Calculated properties

Q: What does r²SCAN with HSE06 band edges give for W on Hf's site in HfW2O8 in P213?
A: The no. of unpaired electrons for defect charge +2 is 0.00, the no. of unpaired electrons for defect charge +1 is 1, the no. of unpaired electrons for defect charge 0 is 2 and the no. of unpaired electrons for defect charge -1 is 3.

Q: What does r²SCAN+rVV10 with HSE06 band edges give for a Si(Al) center in AgCdAlTe3 in Cm?
A: The no. of unpaired electrons for defect charge +1 is 0.00, the no. of unpaired electrons for defect charge 0 is 1 and the no. of unpaired electrons for defect charge -1 is 0.00.

Task: estimate the r²SCAN with HSE06 band edges result for a P(C) center in diamond (C) (remark: further charges may be stable).
Answer: no. of unpaired electrons for defect charge +1 0.00 and no. of unpaired electrons for defect charge 0 1

Q: What does r²SCAN with HSE06 band edges give for a V(O) center in BaMoO3(SeO3) in P21/c (4e site (0.11, 0.61, 0.0)) (remark: further charges may be stable; From another starting structure this defect rearranged the whole cell, so a lower form exists, its energies are upper limits, and its levels may be wrong)?
A: The no. of unpaired electrons for defect charge +2 is 0.00, the no. of unpaired electrons for defect charge +1 is 1 and the no. of unpaired electrons for defect charge 0 is 0.00.